Computed values

- intermetallic Sr2CuAu4Sn3 (P-4m2, no. 115): r2SCAN energy above hull (E_hull) 30 meV per atom, atomisation energy per atom 3.62 eV atom⁻¹, DOS at the Fermi level 0.33 per eV per atom, unrenormalised electronic heat capacity coefficient 7.9 mJ/(mol K²), density ρ 9.62 g/cm3, E_form (SOC) -0.538 eV atom⁻¹
- Y3SbTe2 (P-3m1): r2SCAN+rVV10 energy above hull (E_hull) 14 meV per atom, atomisation energy per atom 5.00 eV atom⁻¹, DOS at the Fermi level 0.48 per eV per atom, unrenormalised electronic heat capacity coefficient 6.78 mJ/(mol K²), density ρ 6.11 g/cm3, E_form (SOC) -1.524 eV atom⁻¹
- intermetallic Mg5CuAg2 (Pbam, no. 55): r2SCAN energy above hull (E_hull) 36 meV per atom, atomisation energy per atom 2.39 eV atom⁻¹, DOS at the Fermi level 0.30 per eV per atom, unrenormalised electronic heat capacity coefficient 5.60 mJ/(mol K²), density ρ 4.55 g/cm3
- MnWO4 (manganese tungsten oxide) (I-4m2, no. 119): r2SCAN+U energy above hull (E_hull) 123 meV per atom, DOS at the Fermi level 0.04 per eV per atom, unrenormalised electronic heat capacity coefficient 0.54 mJ/(mol K²), density ρ 6.27 g/cm3, density of states at the Fermi level with spin-orbit coupling 0.04 per eV per atom [observed: MnWO4 (huebnerite, P2/c): density 7.18 g/cm³]
- intermetallic Sc4Rh2PdCu (R-3m, no. 166): r2SCAN energy above hull (E_hull) 14 meV per atom, atomisation energy per atom 5.19 eV atom⁻¹, DOS at the Fermi level 0.55 per eV per atom, unrenormalised electronic heat capacity coefficient 10.40 mJ/(mol K²), density ρ 6.79 g/cm3
- Ba2Pd4In3Ga (P-4m2): r2SCAN energy above hull (E_hull) 59 meV per atom, atomisation energy per atom 3.71 eV atom⁻¹, DOS at the Fermi level 0.56 per eV per atom, unrenormalised electronic heat capacity coefficient 13.2 mJ/(mol K²), density ρ 7.71 g/cm3
- CaCu2GaF8 (calcium copper gallium fluoride) (C2/m, no. 12): r2SCAN energy above hull (E_hull) 83 meV per atom, atomisation energy per atom 4.29 eV atom⁻¹, DOS at the Fermi level 0.54 per eV per atom, unrenormalised electronic heat capacity coefficient 15.4 mJ/(mol K²), density ρ 4.22 g/cm3
- intermetallic Ba2Sn2Bi (Cmmm, no. 65): r2SCAN+rVV10 energy above hull (E_hull) 36 meV per atom, atomisation energy per atom 3.63 eV atom⁻¹, DOS at the Fermi level 0.32 per eV per atom, unrenormalised electronic heat capacity coefficient 3.70 mJ/(mol K²), density ρ 6.62 g/cm3, E_form (SOC) -0.845 eV atom⁻¹
- Rh2SnSi (P21/c): r2SCAN energy above hull (E_hull) 0.0 meV per atom, atomisation energy per atom 5.40 eV atom⁻¹, DOS at the Fermi level 0.40 per eV per atom, unrenormalised electronic heat capacity coefficient 3.72 mJ/(mol K²), density ρ 9.12 g/cm3, E_form (SOC) -0.696 eV atom⁻¹
- La2Rh3Ir2B4 (lanthanum rhodium iridium boride) (Fmmm, no. 69): r2SCAN energy above hull (E_hull) 2 meV per atom, atomisation energy per atom 6.54 eV atom⁻¹, DOS at the Fermi level 0.34 per eV per atom, unrenormalised electronic heat capacity coefficient 8.9 mJ/(mol K²), density ρ 10.65 g/cm3, E_form (SOC) -0.790 eV atom⁻¹
- Ti2RhN (titanium rhodium nitride) (R-3m, no. 166): r2SCAN energy above hull (E_hull) 104 meV per atom, atomisation energy per atom 6.19 eV atom⁻¹, DOS at the Fermi level 0.86 per eV per atom, unrenormalised electronic heat capacity coefficient 8.08 mJ/(mol K²), density ρ 7.18 g/cm3
- Sc6Zn5Si (Cmmm): r2SCAN energy above hull (E_hull) 35 meV per atom, atomisation energy per atom 3.48 eV atom⁻¹, DOS at the Fermi level 0.78 per eV per atom, unrenormalised electronic heat capacity coefficient 22.0 mJ/(mol K²), density ρ 4.74 g/cm3